Computed values

crystal & space group & theory & result \\
\hline
PaCuGe & P$\bar{6}$m2 & r2SCAN meta-GGA & imaginary dielectric function ε$_{2}$ (interband only) at 3 eV 10; imaginary dielectric function ε$_{2}$ (interband only) at 5 eV 13 \\
Mg2Pd3Bi2 & R3m & r2SCAN meta-GGA & imaginary dielectric function ε$_{2}$ (interband only) at 0.5 eV 59; imaginary dielectric function ε$_{2}$ (interband only) at 0.75 eV 22; imaginary dielectric function ε$_{2}$ (interband only) at 1 eV 9.4; imaginary dielectric function ε$_{2}$ (interband only) at 1.25 eV 10; imaginary dielectric function ε$_{2}$ (interband only) at 1.5 eV 11; imaginary dielectric function ε$_{2}$ (interband only) at 2 eV 16 \\
CaNiRhGe$_{2}$ & I$\bar{4}$m2 & r2SCAN meta-GGA & imaginary dielectric function ε$_{2}$ (interband only) at 3 eV 12; imaginary dielectric function ε$_{2}$ (interband only) at 5 eV 5.6 \\
Y$_{3}$Mg$_{3}$PdAg$_{2}$ & P$\bar{6}$2m & r2SCAN meta-GGA & imaginary dielectric function ε$_{2}$ (interband only) at 0.5 eV 96; imaginary dielectric function ε$_{2}$ (interband only) at 0.75 eV 51; imaginary dielectric function ε$_{2}$ (interband only) at 1 eV 29; imaginary dielectric function ε$_{2}$ (interband only) at 1.25 eV 16; imaginary dielectric function ε$_{2}$ (interband only) at 1.5 eV 17; imaginary dielectric function ε$_{2}$ (interband only) at 2 eV 14 \\
Zr$_{4}$GaC$_{2}$P & P$\bar{6}$m2 & r2SCAN meta-GGA & imaginary dielectric function ε$_{2}$ (interband only) at 3 eV 14; imaginary dielectric function ε$_{2}$ (interband only) at 5 eV 9.3 \\
La2Pt9Al & Cmmm & r2SCAN meta-GGA & imaginary dielectric function ε$_{2}$ (interband only) at 0.5 eV 67; imaginary dielectric function ε$_{2}$ (interband only) at 0.75 eV 49; imaginary dielectric function ε$_{2}$ (interband only) at 1 eV 43; imaginary dielectric function ε$_{2}$ (interband only) at 1.25 eV 39; imaginary dielectric function ε$_{2}$ (interband only) at 1.5 eV 35; imaginary dielectric function ε$_{2}$ (interband only) at 2 eV 27 \\
Y$_{8}$SiAs$_{3}$Te$_{4}$ & R$\bar{3}$m & r2SCAN+rVV10 & imaginary dielectric function ε$_{2}$ (interband only) at 0.5 eV 0.89; imaginary dielectric function ε$_{2}$ (interband only) at 0.75 eV 0.81; imaginary dielectric function ε$_{2}$ (interband only) at 1 eV 0.75; imaginary dielectric function ε$_{2}$ (interband only) at 1.25 eV 3.4; imaginary dielectric function ε$_{2}$ (interband only) at 1.5 eV 3.8; imaginary dielectric function ε$_{2}$ (interband only) at 2 eV 6.6 \\
Y2IrAu & P4/mmm & r2SCAN meta-GGA & imaginary dielectric function ε$_{2}$ (interband only) at 3 eV 8.5; imaginary dielectric function ε$_{2}$ (interband only) at 5 eV 9.4 \\
Y$_{6}$PdSe$_{5}$ & C2/m & r2SCAN meta-GGA & imaginary dielectric function ε$_{2}$ (interband only) at 0.5 eV 46; imaginary dielectric function ε$_{2}$ (interband only) at 0.75 eV 37; imaginary dielectric function ε$_{2}$ (interband only) at 1 eV 32; imaginary dielectric function ε$_{2}$ (interband only) at 1.25 eV 22; imaginary dielectric function ε$_{2}$ (interband only) at 1.5 eV 16; imaginary dielectric function ε$_{2}$ (interband only) at 2 eV 6.6 \\
Ca$_{6}$PdZn$_{5}$ & Cmmm & r2SCAN meta-GGA & imaginary dielectric function ε$_{2}$ (interband only) at 3 eV 7.0; imaginary dielectric function ε$_{2}$ (interband only) at 5 eV 4.3 \\
VPtAl$_{2}$ & P4/mmm & r2SCAN meta-GGA & imaginary dielectric function ε$_{2}$ (interband only) at 0.5 eV 17; imaginary dielectric function ε$_{2}$ (interband only) at 0.75 eV 23; imaginary dielectric function ε$_{2}$ (interband only) at 1 eV 32; imaginary dielectric function ε$_{2}$ (interband only) at 1.25 eV 31; imaginary dielectric function ε$_{2}$ (interband only) at 1.5 eV 23; imaginary dielectric function ε$_{2}$ (interband only) at 2 eV 13 \\
FeRhPd & I4mm & r2SCAN meta-GGA & imaginary dielectric function ε$_{2}$ (interband only) at 0.5 eV 54; imaginary dielectric function ε$_{2}$ (interband only) at 0.75 eV 72; imaginary dielectric function ε$_{2}$ (interband only) at 1 eV 62; imaginary dielectric function ε$_{2}$ (interband only) at 1.25 eV 44; imaginary dielectric function ε$_{2}$ (interband only) at 1.5 eV 33; imaginary dielectric function ε$_{2}$ (interband only) at 2 eV 25 \\
TiRhGa5 & P4/mmm & r2SCAN meta-GGA & imaginary dielectric function ε$_{2}$ (interband only) at 0.5 eV 28; imaginary dielectric function ε$_{2}$ (interband only) at 0.75 eV 29; imaginary dielectric function ε$_{2}$ (interband only) at 1 eV 21; imaginary dielectric function ε$_{2}$ (interband only) at 1.25 eV 20; imaginary dielectric function ε$_{2}$ (interband only) at 1.5 eV 18; imaginary dielectric function ε$_{2}$ (interband only) at 2 eV 20 \\
Nb$_{3}$V$_{3}$B$_{4}$ & Amm2 & r2SCAN meta-GGA & imaginary dielectric function ε$_{2}$ (interband only) at 0.5 eV 49; imaginary dielectric function ε$_{2}$ (interband only) at 0.75 eV 47; imaginary dielectric function ε$_{2}$ (interband only) at 1 eV 43; imaginary dielectric function ε$_{2}$ (interband only) at 1.25 eV 33; imaginary dielectric function ε$_{2}$ (interband only) at 1.5 eV 28; imaginary dielectric function ε$_{2}$ (interband only) at 2 eV 24 \\
Ti$_{6}$RhC$_{4}$ & Cmcm & r2SCAN meta-GGA & imaginary dielectric function ε$_{2}$ (interband only) at 0.5 eV 78; imaginary dielectric function ε$_{2}$ (interband only) at 0.75 eV 52; imaginary dielectric function ε$_{2}$ (interband only) at 1 eV 48; imaginary dielectric function ε$_{2}$ (interband only) at 1.25 eV 31; imaginary dielectric function ε$_{2}$ (interband only) at 1.5 eV 22; imaginary dielectric function ε$_{2}$ (interband only) at 2 eV 18 \\
Ca$_{2}$MgSn$_{8}$ & P4/mmm & r2SCAN meta-GGA & imaginary dielectric function ε$_{2}$ (interband only) at 3 eV 6.7; imaginary dielectric function ε$_{2}$ (interband only) at 5 eV 5.0 \\
TaPtS$_{5}$ & Cmcm & r2SCAN+rVV10 & imaginary dielectric function ε$_{2}$ (interband only) at 3 eV 11; imaginary dielectric function ε$_{2}$ (interband only) at 5 eV 8.3 \\
La2Pd4Sn3 & Cmce & r2SCAN meta-GGA & imaginary dielectric function ε$_{2}$ (interband only) at 3 eV 10; imaginary dielectric function ε$_{2}$ (interband only) at 5 eV 9.0 \\
SrCa$_{2}$Au$_{3}$ & Cmmm & r2SCAN meta-GGA & imaginary dielectric function ε$_{2}$ (interband only) at 3 eV 8.3; imaginary dielectric function ε$_{2}$ (interband only) at 5 eV 5.5 \\
La2IrPt3Sn4 & P-4m2 & r2SCAN meta-GGA & imaginary dielectric function ε$_{2}$ (interband only) at 3 eV 9.5; imaginary dielectric function ε$_{2}$ (interband only) at 5 eV 8.0 \\
La$_{5}$Ir$_{2}$Ge & I4/mcm & r2SCAN meta-GGA & imaginary dielectric function ε$_{2}$ (interband only) at 0.5 eV 87; imaginary dielectric function ε$_{2}$ (interband only) at 0.75 eV 57; imaginary dielectric function ε$_{2}$ (interband only) at 1 eV 37; imaginary dielectric function ε$_{2}$ (interband only) at 1.25 eV 26; imaginary dielectric function ε$_{2}$ (interband only) at 1.5 eV 22; imaginary dielectric function ε$_{2}$ (interband only) at 2 eV 19 \\
Mn$_{3}$Sn & Pm$\bar{3}$n & r2SCAN meta-GGA & imaginary dielectric function ε$_{2}$ (interband only) at 3 eV 11; imaginary dielectric function ε$_{2}$ (interband only) at 5 eV 9.3 \\
Y$_{2}$Ni$_{2}$Sb & P4/mbm & r2SCAN meta-GGA & imaginary dielectric function ε$_{2}$ (interband only) at 3 eV 13; imaginary dielectric function ε$_{2}$ (interband only) at 5 eV 7.5 \\
Hf$_{3}$Mn$_{2}$In$_{3}$ & P$\bar{6}$2m & r2SCAN meta-GGA & imaginary dielectric function ε$_{2}$ (interband only) at 0.5 eV 51; imaginary dielectric function ε$_{2}$ (interband only) at 0.75 eV 45; imaginary dielectric function ε$_{2}$ (interband only) at 1 eV 39; imaginary dielectric function ε$_{2}$ (interband only) at 1.25 eV 30; imaginary dielectric function ε$_{2}$ (interband only) at 1.5 eV 31; imaginary dielectric function ε$_{2}$ (interband only) at 2 eV 18 \\
Sc$_{6}$Sn$_{2}$ON & Fm$\bar{3}$m & r2SCAN meta-GGA & imaginary dielectric function ε$_{2}$ (interband only) at 3 eV 12; imaginary dielectric function ε$_{2}$ (interband only) at 5 eV 7.6 \\
TaNb$_{2}$Au & P4mm & r2SCAN meta-GGA & imaginary dielectric function ε$_{2}$ (interband only) at 0.5 eV 91; imaginary dielectric function ε$_{2}$ (interband only) at 0.75 eV 52; imaginary dielectric function ε$_{2}$ (interband only) at 1 eV 39; imaginary dielectric function ε$_{2}$ (interband only) at 1.25 eV 42; imaginary dielectric function ε$_{2}$ (interband only) at 1.5 eV 32; imaginary dielectric function ε$_{2}$ (interband only) at 2 eV 21 \\
SrAg2Ga & P63/mmc & r2SCAN meta-GGA & imaginary dielectric function ε$_{2}$ (interband only) at 0.5 eV 41; imaginary dielectric function ε$_{2}$ (interband only) at 0.75 eV 19; imaginary dielectric function ε$_{2}$ (interband only) at 1 eV 19; imaginary dielectric function ε$_{2}$ (interband only) at 1.25 eV 14; imaginary dielectric function ε$_{2}$ (interband only) at 1.5 eV 6.6; imaginary dielectric function ε$_{2}$ (interband only) at 2 eV 5.2 \\
Sc2InSi & Amm2 & r2SCAN meta-GGA & imaginary dielectric function ε$_{2}$ (interband only) at 0.5 eV 33; imaginary dielectric function ε$_{2}$ (interband only) at 0.75 eV 32; imaginary dielectric function ε$_{2}$ (interband only) at 1 eV 15; imaginary dielectric function ε$_{2}$ (interband only) at 1.25 eV 13; imaginary dielectric function ε$_{2}$ (interband only) at 1.5 eV 15; imaginary dielectric function ε$_{2}$ (interband only) at 2 eV 16 \\
SrRhBi$_{2}$ & Immm & r2SCAN+rVV10 & imaginary dielectric function ε$_{2}$ (interband only) at 0.5 eV 47; imaginary dielectric function ε$_{2}$ (interband only) at 0.75 eV 32; imaginary dielectric function ε$_{2}$ (interband only) at 1 eV 27; imaginary dielectric function ε$_{2}$ (interband only) at 1.25 eV 20; imaginary dielectric function ε$_{2}$ (interband only) at 1.5 eV 18; imaginary dielectric function ε$_{2}$ (interband only) at 2 eV 15 \\
InGa$_{2}$ & Imma & r2SCAN meta-GGA & imaginary dielectric function ε$_{2}$ (interband only) at 0.5 eV 154; imaginary dielectric function ε$_{2}$ (interband only) at 0.75 eV 123; imaginary dielectric function ε$_{2}$ (interband only) at 1 eV 90; imaginary dielectric function ε$_{2}$ (interband only) at 1.25 eV 71; imaginary dielectric function ε$_{2}$ (interband only) at 1.5 eV 49; imaginary dielectric function ε$_{2}$ (interband only) at 2 eV 26 \\
Y5Cu4Zn & P4/mmm & r2SCAN meta-GGA & imaginary dielectric function ε$_{2}$ (interband only) at 0.5 eV 58; imaginary dielectric function ε$_{2}$ (interband only) at 0.75 eV 54; imaginary dielectric function ε$_{2}$ (interband only) at 1 eV 30; imaginary dielectric function ε$_{2}$ (interband only) at 1.25 eV 16; imaginary dielectric function ε$_{2}$ (interband only) at 1.5 eV 9.0; imaginary dielectric function ε$_{2}$ (interband only) at 2 eV 7.8 \\
CsScCl$_{3}$ & P6$_{3}$/mmc & r2SCAN+rVV10 & imaginary dielectric function ε$_{2}$ (interband only) at 0.5 eV 0.48; imaginary dielectric function ε$_{2}$ (interband only) at 0.75 eV 0.26; imaginary dielectric function ε$_{2}$ (interband only) at 1 eV 0.19; imaginary dielectric function ε$_{2}$ (interband only) at 1.25 eV 0.21; imaginary dielectric function ε$_{2}$ (interband only) at 1.5 eV 0.13; imaginary dielectric function ε$_{2}$ (interband only) at 2 eV 0.19 \\